Simulation summary

VTiO4 (space group C2221, #20) by spin-polarised G0W0@HSE06 -> energy of the lowest unoccupied d state relative to the CBM (G0W0 on HSE06) 0.00 eV